PBE predicts that SrFeO4 in I41/amd has a unit-cell volume of 381.1 Å³ and a number of atoms in the cell of 24.
OFR2 gives perovskite sodium magnesium fluoride in Pnma a cell volume V of 220.6 Å³ and a number of atoms in the cell of 20.